Formula, Space group, Case, Functional, Energy of a vacancy of O with the RPA's correction [eV]
AlAsO4, P3121, neutral O vacancy, r²SCAN+rVV10 with the RPA's correction, 3.58